Calculated properties

formula & space group & theory & unit-cell volume (Z = 4) [Å³] & volume per atom [Å³] \\
\hline
Na2In2GeS6 & Cc & optB88-vdW & 1122 & 25.49 \\